Calculated properties

CrCl2F (C2/m) | DFT-HSE06 | calculated smallest direct band-gap energy E_g,dir: 4.05 eV